Computed values

Formula; Symmetry; Method; Remark; Total magnetic moment [μB per formula unit]
Cu₅CoPd₃Pt; No. 25; PBEsol; another spin order may be lower; 2.11